Crystal	Symmetry	Functional	Result
Mo5Ge3	I4/mcm	DFT-r2SCAN	cell volume V (Z = 4) 480.9 Å³
lanthanum gallate (LaGaO3)	Pm-3m	MACE-MPA-0+D3(BJ) (machine-learned potential)	volume of the unit cell (Z = 1) 58.76 Å³
CaIn2PbI5Br	P1	DFT-r2SCAN	unit cell volume 437.2 Å³; number of atoms in the cell 10; volume per atom 43.72 Å³
Ce4PuS10	I4/m	DFT-r2SCAN	unit cell volume 700.2 Å³; number of formula units Z 2
Sc2OsTl	Fm-3m	DFT-r2SCAN	cell volume 305.9 Å³; number of atoms in the cell 16
KI	Fm-3m	DFT (LDA)	unit cell volume 316.9 Å³; number of formula units Z 4
RbVF6	R-3m	DFT-PBE	unit cell volume (hexagonal axes, Z = 3) 413.5 Å³
InHfTaN4	Ima2	DFT-r2SCAN	unit cell volume 367.6 Å³; number of formula units Z 4; volume per atom 13.13 Å³
Ag4Au4Al	Cm	DFT-HSE06	cell volume V (18 atoms) 310.8 Å³
YNiHfN3	C2/m	DFT-r2SCAN	unit cell volume (Z = 4) 274.6 Å³
Sr11CdSn12O24	Amm2	HSE06+D3	cell volume V (96 atoms) 1887 Å³
AgH2As3O9	P-1	r2SCAN+rVV10	unit cell volume (Z = 2) 346.2 Å³
TiTaCo2Al4	Pmm2	MACE-MPA-0 (machine-learned potential)	volume of the conventional unit cell (8 atoms) 113.2 Å³
AgCu2Al4	Fmm2	PET-OMat-S (machine-learned potential)	unit-cell volume 419.4 Å³; number of atoms in the cell 28
BaAlGaPo4	I222	PET-MAD-S 1.6+D3(BJ) (machine-learned potential)	volume of the conventional unit cell 522.2 Å³; number of formula units Z 2
MnTh2N4	I4/mmm	DFT-PBEsol	unit cell volume (Z = 2) 175.4 Å³